Computed values

According to r2SCAN+rVV10, Cs2UTe3 in C2/m has a nearest-neighbour U–Te distance of 3.10 Å and a nearest-neighbour Cs–Te distance of 3.58 Å. According to r2SCAN + spin-orbit coupling, CsC6HO4Cl2·2H2O in P21/c has a hole-band spin splitting of 0.00 meV, a valence-band spin-splitting coefficient α of 0.00 eV Å, a conduction band spin-splitting energy of 0.00 meV and a conduction-band spin-splitting coefficient α of 0.00 eV Å. According to r2SCAN+rVV10, FrLiCdTe2 in I-4m2, No. 119 has a CBM effective mass of 0.19 m_e. According to r²SCAN, FeRu3Ga2 in P4/mmm, No. 123 has a net magnetization of 0.0 Bohr magnetons per atom.